formula, space group, method, adsorption energy of OH by r2SCAN [eV], adsorption energy of Cl by r2SCAN [eV], adsorption energy of Cl less that of OH by r2SCAN [eV]
N3Ti4 (10-17) surface, "R-3m, #166", r2SCAN, -2.79, -3.10, -0.312